First-principles data

Within MACE-MPA-0 (machine-learned potential), A15 vanadium-gallium (remark: without LO-TO splitting) is found to have a highest phonon wavenumber at q = 0 (without LO–TO splitting) of 127 cm^-1.

Within r²SCAN, Sr3ZnO4 (space group Cmmm) is found to have a formation energy per atom of -2.46 eV/atom.

NdTbH2I4 (space group P-6m2) was studied in r2SCAN+rVV10, where its conduction-band effective mass equals 0.99 m₀.

Sr2BiIn3O8 (space group R3m) (300 K) was studied in r²SCAN, where its κph equals 4.3 W/(m·K), its lattice thermal conductivity without isotope scattering equals 4.3 W/(m·K), its lattice contribution to the thermal conductivity with 100 nm grains equals 2.7 W/(m·K), its phonon thermal diffusivity equals 2.0 mm²/s, its CV equals 2.17 MJ/(m³ K) and its anharmonic linewidth/frequency (heat-capacity-weighted, %) equals 2.6.

The (100) facet of TaMoSi (space group Pnma) (film thickness 13.6 Å) was studied in AM05, where its calculated energy band gap equals 0.00 eV.

TiGeTe4 (space group Cmc21) was studied in r2SCAN and r2SCAN+rVV10, where its wavenumber of the highest-lying longitudinal polar phonon equals 272 cm^-1.

LaYRu2Zn (space group Imm2) was studied in r²SCAN, where its ε′(633 nm) equals 2.0 and its absorptive part ε2 of the complex permittivity for 633 nm light equals 20.

Within r2SCAN+rVV10, Ba2Ni2Ge (space group R-3m) is found to have an E_exfol of 49.1 meV/Å^2, an energy of exfoliation of 146 meV/atom, a monolayer density of states at the Fermi level of 0.76 per eV per atom, a single-layer work function Φ of 2.93 eV and a single-layer total magnetization of 1.01 μB per formula unit.

N_{Sb} in PtSiSb (space group Pbca) (under the most favorable growth conditions for the defect) was studied in r2SCAN with HSE06 band edges (remark: further charges may be stable), where its midgap formation energy equals 4.87 eV.

MnP-type zirconium monotelluride was studied in r²SCAN, where its lattice vibrational free energy at 50 K equals 25 meV/atom, its lattice vibrational free energy at 100 K equals 21 meV/atom, its lattice vibrational free energy at 200 K equals -1 meV/atom, its lattice vibrational free energy at 298 K equals -34 meV/atom, its lattice vibrational free energy at 600 K equals -179 meV/atom and its lattice vibrational free energy at 1000 K equals -431 meV/atom.

Sr2ScZrO6 (space group P21/c) was studied in r²SCAN, where its maximum ρλ over the transport axes equals 43.8 ×10⁻¹⁶ Ω m² and its spin polarisation of the current equals -100 %.

SnPbSeTe (space group P4/nmm) ((001)-plane biaxial strain: +0.75%) was studied in rev-vdW-DF2, where its cell parameter a equals 4.459 angstrom, its c equals 12.55 angstrom, its mass per unit volume equals 7.084 g/cm^3, its average nearest-neighbor distance equals 3.047 angstrom, its shortest bond length from Pb to its first coordination sphere equals 3.125 angstrom and its first-shell Pb bond distance (max.) equals 3.203 angstrom.